First-principles data

[SCAN+rVV10] orthorhombic MgHfZnGa (space group Pmmm): volume of the unit cell = 67.49 Å³, number of atoms in the cell = 4
[r²SCAN+U] Cu3Ti2F14 (space group P-1): volume of the unit cell (Z = 1) = 307.2 Å³, volume per atom = 16.17 Å³
[HSE] rhombohedral La4Zn3 (space group R-3): volume of the unit cell (hexagonal axes) = 1179 Å³, number of atoms in the cell = 42
[r²SCAN] triclinic LuNbO3 (space group P1): volume of the unit cell = 747.0 Å³, number of formula units Z = 12
[HSE] tetragonal Ta2VO6 (space group I41/amd): volume of the unit cell = 452.5 Å³, number of formula units Z = 4
[MACE-MPA-0 (machine-learned potential)] cubic Ti3Mn5 (space group Im-3m): volume of the unit cell = 204.9 Å³, number of atoms in the cell = 16
[r²SCAN] monoclinic Tc23Ni6Pd15 (space group Pm): volume of the unit cell = 609.4 Å³, number of atoms in the cell = 44
[GGA-PBEsol] rhombohedral PTlF6 (space group R-3): volume of the unit cell (hexagonal axes, Z = 3) = 512.1 Å³
[GGA-PBEsol] monoclinic Al4CoNi (space group P2/m): volume of the unit cell = 76.69 Å³, number of formula units Z = 1
[PET-OMat-S (machine-learned potential)] hexagonal Rh3Ni (space group P63/mmc): volume of the unit cell (8 atoms) = 107.2 Å³, volume per atom = 13.40 Å³
[MACE-MPA-0 (machine-learned potential)] Mg3Si2GeN3P3 (space group P31m): volume of the unit cell (12 atoms) = 189.7 Å³
[r²SCAN] Ca2TaN3 (space group C2/c): volume of the unit cell = 367.7 Å³, number of atoms in the cell = 24